r²SCAN predicts that BaCaMg2Ge2 (space group P-3m1) has a rms displacement at 298 K (Ge, c) of 0.131 Å and a rms displacement at 298 K (Ge, perpendicular to c) of 0.091 Å.